We ran PBEsol+DMFT on V2Pt3S4Se6 [P3m1] (+1.5% biaxial strain in the (0001) plane) and found that its γ is 135.51 mJ/(mol K²). We ran PBEsol+DMFT on PtPdNiGa [Pmmm] and found that its γ is 21.420 mJ/(mol K²). When CoEuOS [P6$_3$mc] is calculated with r2SCAN, the ΔE$_{hull}$ is 0.0 meV/atom, the crystal binding energy relative to isolated atoms is 5.10 eV atom⁻¹, the density of states at the Fermi level is 0.37 per eV per atom, the γ$_{band}$ is 3.48 mJ/(mol K²) and the crystallographic density D$_x$ is 6.24 g/cc. We ran r2SCAN on Mo$_{57}$W$_{43}$ glass (remark: a learned potential made the glass; some cells are partly ordered) and found that its S$_{vib}$(300 K) is 4.27 k_B per atom and its E$_{ZPE}$ is 28.5 meV/atom. When V$_8$Hf$_3$Sc [Cm] is calculated with r2SCAN, the ΔE$_{hull}$ is 66 meV/atom, the crystal binding energy relative to isolated atoms is 4.98 eV atom⁻¹, the density of states at the Fermi level is 1.15 per eV per atom, the γ$_{band}$ is 32.4 mJ/(mol K²), the crystallographic density D$_x$ is 8.03 g/cc and the DFT+SOC formation energy is 0.061 eV atom⁻¹. We ran r2SCAN on BeLiN [P2$_1$/c] and found that its vibrational entropy at 50 K is 0.3 J/(mol K), its vibrational entropy at 100 K is 3.0 J/(mol K), its vibrational entropy at 200 K is 15.3 J/(mol K), its vibrational entropy at 298 K is 29.7 J/(mol K), its vibrational entropy at 600 K is 68.4 J/(mol K) and its vibrational entropy at 1000 K is 102.9 J/(mol K). When BiSnPd$_2$Ba [P2$_1$/m] is calculated with r2SCAN+rVV10, the ΔE$_{hull}$ is 33 meV/atom, the crystal binding energy relative to isolated atoms is 4.17 eV atom⁻¹, the density of states at the Fermi level is 0.41 per eV per atom, the γ$_{band}$ is 4.80 mJ/(mol K²), the crystallographic density D$_x$ is 8.97 g/cc and the DFT+SOC formation energy is -0.733 eV atom⁻¹. We ran r2SCAN on IrPS [P2$_1$3] and found that its vibrational entropy at 50 K is 2.7 J/(mol K), its vibrational entropy at 100 K is 12.6 J/(mol K), its vibrational entropy at 200 K is 38.1 J/(mol K), its vibrational entropy at 298 K is 60.6 J/(mol K), its vibrational entropy at 600 K is 107.4 J/(mol K) and its vibrational entropy at 1000 K is 144.6 J/(mol K). When BaSr2NbO5 [Immm] is calculated with r2SCAN, the ΔE$_{hull}$ is 63 meV/atom, the crystal binding energy relative to isolated atoms is 5.91 eV atom⁻¹, the density of states at the Fermi level is 0.24 per eV per atom, the γ$_{band}$ is 5.13 mJ/(mol K²) and the crystallographic density D$_x$ is 5.62 g/cc. When RbLiSe [P4/nmm] is calculated with PET-OMAD-S (machine-learned potential), the S(298.15 K) is 113.79 J/(mol K). We ran PET-OMAD-S (machine-learned potential) on FeMn$_3$ [Pm$\bar{3}$m] and found that its lowest optical phonon frequency at Γ (imaginary shown as negative) is 172.8 1/cm, its mean coefficient of linear thermal expansion at T = 300 K is 10.15 ppm/°C, its heat-capacity-weighted average of the mode Grüneisen parameters at 300 K is 2.280, its molar heat capacity at constant pressure and 300 K is 93.88 J/(mol K) and its S(298.15 K) is 109.80 J/(mol K). We ran LDA on rock-salt LiCl [Fm$\bar{3}$m] and found that its mean coefficient of linear thermal expansion at T = 300 K is 35.77 ppm/°C, its heat-capacity-weighted average of the mode Grüneisen parameters at 300 K is 1.797, its molar heat capacity at constant pressure and 300 K is 47.98 J/(mol K) and its S(298.15 K) is 54.56 J/(mol K). As measured, LiCl (Fm-3m) has a linear thermal expansion coefficient of 43.7 10⁻⁶/K (NaCl structure, 300 K, dilatometer), a Grüneisen parameter of 1.52 (298 K, thermal expansion), a heat capacity of 50.04 J/(mol K) (286 to 370 K, solidified from melt) and a standard entropy of 59.3 J/(mol K) (powder, 298.15 K, low-temperature calorimetry).